Ta₅Te₈ [C2/m, No. 12] / r2SCAN+rVV10 / net spin magnetisation including spin-orbit coupling: 1.28 μB per formula unit
Sr₄Fe₃WO₁₂ [P4/mmm, No. 123] / r2SCAN+U / net spin magnetisation including spin-orbit coupling: 4.00 μB per formula unit
AcInIO₆ [P312, No. 149] / r2SCAN / net spin magnetisation including spin-orbit coupling: 0.99 μB per formula unit
Ba₈Au₂P [C2/m, No. 12] / r2SCAN / net spin magnetisation including spin-orbit coupling: 0.92 μB per formula unit
Sr₂₁In₈Pb₇ [Fm3̄m, No. 225] / r2SCAN / net spin magnetisation including spin-orbit coupling: 0.00 μB per formula unit
WNi₅Ir₆ [Immm, No. 71] / r2SCAN / net spin magnetisation including spin-orbit coupling: 1.22 μB per formula unit
Ce3Ta2N6 [I4/mmm] / r2SCAN / net spin magnetisation including spin-orbit coupling: 3.07 μB per formula unit
Y2Bi [I4/mmm] / r2SCAN+rVV10 / net spin magnetisation including spin-orbit coupling: 1.29 μB per formula unit
Ba₄AuTe₃ [Pmmm, No. 47] / r2SCAN+rVV10 / net spin magnetisation including spin-orbit coupling: 0.20 μB per formula unit
Tl₂SrFe₃F₁₂ [C2/m, No. 12] / r2SCAN+U / net spin magnetisation including spin-orbit coupling: 4.00 μB per formula unit
Ti₄AuGaC₂ [P6̄m2, No. 187] / r2SCAN / net spin magnetisation including spin-orbit coupling: 0.36 μB per formula unit
TaV₂Se₆ [C2/m, No. 12] / r2SCAN+rVV10 / net spin magnetisation including spin-orbit coupling: 2.92 μB per formula unit
Sr₂PtBi₂ [C2/m, No. 12] / r2SCAN+rVV10 / net spin magnetisation including spin-orbit coupling: 0.23 μB per formula unit
PuB₂C [R3̄m, No. 166] / r2SCAN / net spin magnetisation including spin-orbit coupling: 1.60 μB per formula unit
Ta₂Nb₃O₁₂ [Pbcn, No. 60] / r2SCAN / net spin magnetisation including spin-orbit coupling: 0.65 μB per formula unit
PbMnO3 [P2/c] / r2SCAN+U+rVV10 / net spin magnetisation including spin-orbit coupling: 3.01 μB per formula unit